{"compound": "rhombohedral Rh2IrPd", "space_group": "R-3m, #166", "method": "r²SCAN", "unit cell volume (hexagonal axes, 24 atoms) [Å³]": 339.1, "volume per atom [Å³]": 14.13}
{"compound": "tetragonal YAc3Sb2", "space_group": "P-4m2, #115", "method": "PBEsol", "unit cell volume (Z = 1) [Å³]": 205.9}
{"compound": "orthorhombic Rb2BiH", "space_group": "Pnma, #62", "method": "r²SCAN", "unit-cell volume (16 atoms) [Å³]": 709.4, "volume per atom [Å³]": 44.34}
{"compound": "tungsten", "method": "MACE-MPA-0 (machine-learned potential)", "unit-cell volume (2 atoms) [Å³]": 32.00}
{"compound": "cubic IrAu7", "space_group": "Fm-3m, #225", "method": "r²SCAN", "unit-cell volume (Z = 4) [Å³]": 546.7}
{"compound": "tetragonal RuCuAl2", "space_group": "P4/mmm, #123", "method": "r²SCAN", "cell volume V (Z = 1) [Å³]": 52.48, "volume per atom [Å³]": 13.12}
{"compound": "triclinic manganese hexafluorotitanate", "space_group": "P-1, #2", "method": "PBEsol", "conventional cell volume [Å³]": 116.3, "number of formula units Z": 1}
{"compound": "monoclinic K3IrCl6", "space_group": "P2_1/c, #14", "method": "r²SCAN", "cell volume [Å³]": 555.6, "number of atoms in the cell": 20}
{"compound": "rhombohedral NiAl2SiO6", "space_group": "R3, #146", "method": "HSE06", "cell volume V (hexagonal axes) [Å³]": 254.4, "number of formula units Z": 3}
{"compound": "tetragonal Li2Be2CS", "space_group": "P4mm, #99", "method": "SevenNet-0 (machine-learned potential)", "conventional cell volume [Å³]": 59.42, "number of atoms in the cell": 6}
{"compound": "cubic Ag2HfTeO6", "space_group": "Fm-3m, #225", "method": "r²SCAN", "volume of the unit cell (40 atoms) [Å³]": 498.8}
{"compound": "hafnium nickel tin half-Heusler", "method": "BEEF-vdW", "unit cell volume (12 atoms) [Å³]": 231.5}